When YAsOSe2 [P4/nmm] is calculated with r2SCAN+rVV10, the conventional cell volume is 203.7 Å³, the number of formula units Z is 2 and the volume per atom is 20.37 Å³.
When CdZrCSe [P3m1] is calculated with LDA, the conventional cell volume (Z = 1) is 85.01 Å³ and the volume per atom is 21.25 Å³.